Computed values

Q: What does r²SCAN, harmonic give for rhombohedral Mg₁₃O₁₂(O₂) [#148]?
A: The r2SCAN first phonon gap ω_top/ω_bottom (no gap = 1) is 1.52, the zero-point vibrational energy (ZPVE) from the r2SCAN meta-GGA is 73.3 meV/atom, the vibrational entropy S_vib at 298 K (r2SCAN) is 389 J/(mol K) and the r2SCAN harmonic volumetric specific heat at 298 K is 3.25 MJ/(m³·K).